First-principles data

crystal  space group  method  result
Zr$_3$PdPt$_2$Ga$_2$Al  Amm2  DFT (r2SCAN)  N(E$_F$) 0.23 per eV per atom
MgGa  I4$_1$/a  DFT (r2SCAN)  interband contribution to ε$_2$ at 3 eV 15; interband contribution to ε$_2$ at 5 eV 2.7
Ba$_2$RuFeO$_6$  I4/mmm  DFT (r2SCAN)  average volume per atom 13.0 Å³/atom
Tl3TmY2Te6  C2/m  r²SCAN+rVV10 shifted to the HSE06 gap  RI (long-wavelength limit) 2.99; ε$_∞$ 8.93; index of refraction n for 589 nm light 3.46; optical birefringence (λ → ∞) 0.086; optical birefringence at 589 nm 0.093; lowest photon energy with direct absorption coefficient α$_{dir}$ ≥ 1 μm⁻¹ 2.41 eV